Calculated properties

Compound; Space group; System; Theory; Result
RuI2Cl; Amm2; 99Ru Mössbauer spectrum; r²SCAN+rVV10; "isomer shift against Ru metal (Ru) -0.68 mm/s; quadrupole coupling (Ru) 1.18 mm/s; field gradient Vzz (Ru) 15.3 ×10²¹ V/m²; field gradient's asymmetry (Ru) 0.07"
Y3RuSn2; Pnma; 99Ru Mössbauer spectrum; r2SCAN; "isomer shift against Ru metal (Ru) -0.19 mm/s; quadrupole coupling (Ru) 1.07 mm/s; field gradient Vzz (Ru) 13.8 ×10²¹ V/m²; field gradient's asymmetry (Ru) 0.34"
Y8Ni2Ru; C2/m, No. 12; Mössbauer hyperfine parameters of 99Ru; r2SCAN; "isomer shift against Ru metal (Ru) 0.08 mm/s; quadrupole coupling (Ru) -0.24 mm/s; field gradient Vzz (Ru) -3.04 ×10²¹ V/m²; field gradient's asymmetry (Ru) 0.86"
NbRuAs; P-62m; 99Ru Mössbauer spectrum; r2SCAN; "isomer shift against Ru metal (Ru) -0.48 mm/s; quadrupole coupling (Ru) 0.30 mm/s; field gradient Vzz (Ru) 3.86 ×10²¹ V/m²; field gradient's asymmetry (Ru) 0.10"
RuRh4In5; P4/mmm, No. 123; Mössbauer hyperfine parameters of 99Ru; r2SCAN; "isomer shift against Ru metal (Ru) -0.80 mm/s; quadrupole coupling (Ru) 0.23 mm/s; field gradient Vzz (Ru) 2.92 ×10²¹ V/m²; field gradient's asymmetry (Ru) 0.00"
KAc2RuO5; P4/mbm; 99Ru Mössbauer spectrum; r2SCAN; "isomer shift against Ru metal (Ru) 0.07 mm/s; quadrupole coupling (Ru) 1.12 mm/s; field gradient Vzz (Ru) 14.5 ×10²¹ V/m²; field gradient's asymmetry (Ru) 0.21"
K4Ru2OBr10; I4/mmm, No. 139; Mössbauer hyperfine parameters of 99Ru; r²SCAN+rVV10; "isomer shift against Ru metal (Ru) -0.41 mm/s; quadrupole coupling (Ru) 0.60 mm/s; field gradient Vzz (Ru) 7.69 ×10²¹ V/m²; field gradient's asymmetry (Ru) 0.00"
BaRuIn2Ga; P4/mmm, No. 123; Mössbauer hyperfine parameters of 99Ru; r2SCAN; "isomer shift against Ru metal (Ru) -0.40 mm/s; quadrupole coupling (Ru) -0.03 mm/s"
ScWRu2; P4/mmm; 99Ru Mössbauer spectrum; r2SCAN; "isomer shift against Ru metal (Ru) -0.05 mm/s; quadrupole coupling (Ru) 0.32 mm/s; field gradient Vzz (Ru) 4.16 ×10²¹ V/m²; field gradient's asymmetry (Ru) 0.00"
Y3RuIn3Sn2; P-62m, No. 189; Mössbauer hyperfine parameters of 99Ru; r2SCAN; "isomer shift against Ru metal (Ru) -0.44 mm/s; quadrupole coupling (Ru) 0.36 mm/s; field gradient Vzz (Ru) 4.58 ×10²¹ V/m²; field gradient's asymmetry (Ru) 0.00"
MgRuZn; Imma, No. 74; Mössbauer hyperfine parameters of 99Ru; r2SCAN; "isomer shift against Ru metal (Ru) -0.13 mm/s; quadrupole coupling (Ru) 0.55 mm/s; field gradient Vzz (Ru) 7.07 ×10²¹ V/m²; field gradient's asymmetry (Ru) 0.82"
CrNiRuAl; F-43m; 99Ru Mössbauer spectrum; r2SCAN; "isomer shift against Ru metal (Ru) -0.15 mm/s; quadrupole coupling (Ru) 0.00 mm/s"